Lu3U2O10 (C2/m)
functional: r2SCAN+U
number of 5f electrons per uranium atom in filled states: 2.4
centre of gravity of the occupied U 5f states with respect to the top of the valence band: -2.71 eV
number of 2p electrons per oxygen atom in filled states: 4.7
centre of gravity of the occupied O 2p states with respect to the top of the valence band: -3.63 eV

cubic SrNi3Pd4O12 (Im-3)
functional: r2SCAN+U
η_Q(O): 0.81
O quadrupolar coupling magnitude: 9.25 MHz
highest ν_NQR(O): 2.53 MHz

tetragonal Cu2SiO4 (I-42d), +1.6% biaxial strain in the (001) plane, other dimensions held
functional: HSE03
magnetization M: 0.3 Bohr magnetons per atom

amorphous Ge23Sb23Se54
functional: r2SCAN+rVV10
remark: a learned potential made the glass
harmonic heat capacity at 500 K: 0.281 kJ/(kg K)
harmonic heat capacity at 600 K: 0.282 kJ/(kg K)

rhombohedral indium nitride (R3m)
functional: r2SCAN
shear modulus: 56 GPa
elastic modulus (E): 148 GPa

hexagonal CaIn2P2(0001)/monoclinic TiS3(001) interface
functional: r2SCAN+rVV10
interfacial work of separation: 1.04 J m⁻²
minimum atom–atom distance between film and substrate: 2.48 Å
dipole-induced potential shift at the interface: -1.35 eV

Sc2SeS2 (Fdd2)
functional: PET-MAD-S 1.6 (machine-learned potential)
volume: 22 Å3/atom

amorphous C94H6 at 3.468 g/cm³
functional: r2SCAN+rVV10
remark: a learned potential made the glass; the glass is under strong stress
cell pressure: 35.5 GPa